Formula  Symmetry  Functional  Remark  min. optical phonon freq. at Γ (imag. as negative) [cm-1]
Cd2Pb2S3Te  Pm  SevenNet-0 (machine-learned potential)  -  23.14
K2TlAsCl6  R3  MACE-MPA-0 (machine-learned potential)  -  31.29
Hf2CuGa2  P4/mbm  DFT-PBEsol  -  55.17
AgNaSe  Cmme  PET-MAD-S 1.6+D3(BJ) (machine-learned potential)  doubtful: it relaxed to a cell whose proportions differ from the given one's by over 8%  19.89